Simulation summary

Bi3(TeO6)(BO3) [P63], electrons
functional: r2SCAN + SOC
highest power factor normalised by the relaxation time at 300 K: 6.6 ×10¹⁰ W/(m K² s)
highest power factor normalised by the relaxation time at 600 K: 14 ×10¹⁰ W/(m K² s)
highest power factor normalised by the relaxation time at 900 K: 18 ×10¹⁰ W/(m K² s)

dmitryivanovite (CaAl2O4), conduction electrons
functional: HSE06 + SOC
highest power factor normalised by the relaxation time at 300 K: 2.7 ×10¹⁰ W/(m K² s)
highest power factor normalised by the relaxation time at 600 K: 7.5 ×10¹⁰ W/(m K² s)
highest power factor normalised by the relaxation time at 900 K: 14 ×10¹⁰ W/(m K² s)

SiTe2 [I-42d, #122], conduction electrons
functional: HSE06 + SOC
highest power factor normalised by the relaxation time at 300 K: 5.7 ×10¹⁰ W/(m K² s)
highest power factor normalised by the relaxation time at 600 K: 15 ×10¹⁰ W/(m K² s)
highest power factor normalised by the relaxation time at 900 K: 26 ×10¹⁰ W/(m K² s)

chalcopyrite In0.5Ga0.5P, holes
functional: HSE06 + SOC
maximum PF/τ at 300 K with a Seebeck coefficient of at least 100 μV/K in magnitude: 13 ×10¹⁰ W/(m K² s)